First-principles data

TlRbF₂ in Pmmn, No. 59, 2:2 superlattice by rev-vdW-DF2 -> E_form -2.2 eV atom⁻¹
PtCuS₂ in P2/m, No. 10 by r²SCAN+rVV10 -> E_form -0.3 eV atom⁻¹
La₆As₂SbBi₃ in C2/m, No. 12 by MACE-MPA-0 (machine-learned potential) -> E_form -1.3 eV atom⁻¹
HgMg₃Te₄ in I-42m, No. 121 by r²SCAN -> E_form -0.8 eV atom⁻¹
Ti3Sn in Cmcm by r²SCAN -> E_form -0.3 eV atom⁻¹
rock-salt LaN in Fm-3m by BLYP -> E_form -1.3 eV atom⁻¹; vs experiment: formation enthalpy = -72 kcal/mol (NaCl type)
HfBaSi₃O₉ in P-6c2, No. 188 by r²SCAN -> E_form -3.3 eV atom⁻¹
YNi2Ge2 in P4/nmm by r²SCAN+rVV10 -> E_form -0.7 eV atom⁻¹
HfCa₆S₈ in Fm-3m, No. 225 by SCAN (remark: doubtful: it includes the strain energy of another functional's geometry) -> E_form -2.4 eV atom⁻¹
FeTa₄Si₃ in I4/mcm, No. 140 by r²SCAN -> E_form -0.6 eV atom⁻¹
GaInLa₂O₆ in R-3, No. 148 by LAK (remark: doubtful: it includes the strain energy of another functional's geometry) -> E_form -3.0 eV atom⁻¹
Hf6RuZn5 in Cmmm by r²SCAN -> E_form -0.3 eV atom⁻¹
Ni4CuAgAl2 in Cmmm by DFT-LDA (remark: doubtful: it includes the strain energy of another functional's geometry) -> E_form -0.3 eV atom⁻¹
Mn₂Lu₂O₅ in P-3m1, No. 164 by r²SCAN+U -> E_form -3.0 eV atom⁻¹
Zn₅Zr₄Ca in P4/mmm, No. 123 by r²SCAN -> E_form -0.3 eV atom⁻¹
InPdCa₂ in P4/mmm, No. 123 by PET-OMat-S (machine-learned potential) (remark: doubtful: it relaxed to a cell whose proportions differ from the given one's by over 8%) -> E_form -0.6 eV atom⁻¹
Bi₄Te in P-3m1, No. 164 by r²SCAN+rVV10 -> E_form -0.1 eV atom⁻¹
KPCl₆ in F-43m, No. 216 by r²SCAN+rVV10 -> E_form -1.2 eV atom⁻¹
cubic perovskite MnTlCl₃ in Pm-3m, No. 221 by r²SCAN+U+rVV10 -> E_form -1.5 eV atom⁻¹
PtRb₂P₂ in Cmcm, No. 63 by r²SCAN+rVV10 -> E_form -0.6 eV atom⁻¹
Zn₃CaBa₂O₃S₃ in R3, No. 146 by optPBE-vdW -> E_form -2.0 eV atom⁻¹
In₅Se in C2/m, No. 12 by r²SCAN -> E_form -0.2 eV atom⁻¹
Nb₈Ba₅KCsO₂₆ in Imm2, No. 44 by r²SCAN -> E_form -3.0 eV atom⁻¹
PdCs₃Cl₇ in P4/mbm, No. 127 by r²SCAN+rVV10 -> E_form -1.6 eV atom⁻¹